Calculated properties

YPdAs (space group P-62m) by r2SCAN → electric field gradient V_zz at Y 1.86 ×10²¹ V/m², quadrupole asymmetry parameter for yttrium 0.39
tetragonal Ga2GeS (space group #122), at T = 300 K by r2SCAN → lattice contribution to the thermal conductivity parallel to a 9.3 W/m-K, phonon thermal conductivity along b 9.3 W/m-K, lattice thermal conductivity along the c axis 9.3 W/m-K